SrMg2In3Pd2 [Cm]
functional: GGA-PBEsol
N(E) within ~0.4 eV of EF: 0.435 states/eV per atom
Hill shear modulus: 21.53 GPa
Young's modulus (Voigt–Reuss–Hill average): 57.66 GPa
frequency of the highest optical mode at Γ in the computed cell: 328.8 cm⁻¹
mixing energy relative to SrMg5Pd2 and SrIn5Pd2 in the Immm structure: -65.35 meV/atom
ν_VRH: 0.339

Tl2ReCl6 [Fm-3m], (111) slab, 16.9 Å thick film
functional: GGA-PBEsol
remark: not the ground state
calculated energy gap: 0.63 eV

Hf2VIn [P4/mmm]
functional: r²SCAN
calculated E_gap with SO coupling: 0.00 eV

Ca2Ir4ZnP3 [P-4m2]
functional: r²SCAN
mean Ca Bader volume: 12.2 Å³
mean Ir Bader volume: 20.4 Å³
mean Zn Bader volume: 11.7 Å³
mean P Bader volume: 15.1 Å³